Task: estimate the r2SCAN result for the Sc(Hf)–Y(Zr) pair in ordered Hf0.5Zr0.5O2 in No. 7 (ordered arrangement of the alloy atoms) (remark: the host may rearrange around Sc_Hf–Y_Zr(+2); the host may rearrange around Sc_Hf(+1); the host may rearrange around Y_Zr(+1)).
Answer: complex binding energy (Sc(Hf) (q = +1) + Y(Zr) (q = +1) -> (Sc(Hf)-Y(Zr)) (q = +2), isolated defects minus complex) 0.34 eV

Q: What does r²SCAN with spin–orbit coupling give for Hf2FeCoIr2In2 in No. 115?
A: The magneto-crystalline anisotropy energy density K_MCA is -3.62 MJ/m³, the magnetic anisotropy ΔE is -1.5 meV per magnetic atom and the magnetic polarization J (spin only) is 0.06 T.

Q: What does r2SCAN give for Ti4ZnAlN2 in No. 187?
A: The 3d-projected local density of states at the Fermi level per eV per titanium atom is 0.66, the 3d-projected local density of states at the Fermi level per eV per zinc atom is 0.015, the 3p-projected local density of states at the Fermi level per eV per aluminum atom is 0.051 and the 2p-projected local density of states at the Fermi level per eV per nitrogen atom is 0.023.

Q: What does r2SCAN give for cristobalite-type boron arsenate in No. 82 (temperature: 300)?
A: The phonon thermal conductivity along the c axis at 300 K from r2SCAN Boltzmann transport calculations is 36.43 W/(m·K).

Q: What does B3LYP give for spinel cadmium chromite?
A: The formation enthalpy is -2.17 eV/atom.

Task: estimate the r²SCAN+rVV10 result for C8H8Br2CoN4 in No. 98.
Answer: E_hull 223 meV per atom, cohesive energy of the solid 4.77 eV/atom and density 2.30 g/cm3

Q: What does r2SCAN give for Sb-121 Moessbauer spectrometry of ScPd2Sb in No. 225?
A: The δIS (Sb, rel. to InSb) is 2.09 mm/s and the antimony nuclear quadrupole coupling e²Qq is 0.00 mm/s.

Task: estimate the r²SCAN+U result for BaSrFe4O8 in No. 162.
Answer: one-dimensional rms displacement of Ba atoms at 0 K 0.044 Å, one-dimensional rms displacement of Sr atoms at 0 K 0.041 Å, one-dimensional rms displacement of Fe atoms at 0 K 0.041 Å and one-dimensional rms displacement of O atoms at 0 K 0.065 Å

Q: What does r2SCAN give for Co(Al) in amorphous Al25Si12.5O62.5 (at.%) (Δμ_Co = Δμ_Al = 0 (each vs its fcc crystal), EF − E_VBM = 0, site average) (remark: the same calculation in HSE06 failed its lab check; a learned potential made the glass)?
A: The defect formation energy (q = +1) is 5.48 eV, the defect formation energy (q = 0) is 5.62 eV, the defect formation energy (q = -1) is 7.77 eV and the defect formation energy (q = -2) is 12.62 eV.

Task: estimate the r²SCAN+rVV10 result for CoNbTe2 in No. 64.
Answer: density of states at the Fermi level with spin-orbit coupling 0.55 per eV per atom

Task: estimate the r2SCAN result for ScTiGe in P4/nmm.
Answer: bulk resistivity times mean free path along the axis where the product is largest 52.7 ×10⁻¹⁶ Ω m²

Q: What does r²SCAN+rVV10 give for Zn4PF5 in No. 3 (without spin polarization)?
A: The density is 4.94 g/cm3 and the cohesive energy of the solid is 3.47 eV/atom.